Simulation summary

| formula | theory | activation energy for hole capture [eV] | radiative capture coefficient for electrons [10⁻¹³ cm³/s] |
|---|---|---|---|
| Hg-doped Al14Ga18In4N36 | VASP (HSE06 on PBE+U geometries) | 0.420 | 0.240 |